First-principles data

- orthorhombic Cs2Ge3Te8Zn in P2_12_12_1: r2SCAN0 formation energy -0.56 eV/atom
- hexagonal AsO4Tl3 in P6_3: r2SCAN shifted to the HSE06 gap refractive index at 589 nm (across c) 2.16, refractive index at 589 nm (along c) 2.20
- monoclinic AlCa2Zn3 in Cm: DFT-r2SCAN colour CIELAB (L*) 86, colour CIELAB (a*) -2, colour CIELAB (b*) 7, colour CIELAB (C*) 7
- rhombohedral Pt4Rh in R-3m: DFT-r2SCAN mean spins with what they induce (Rh) 1.12 μB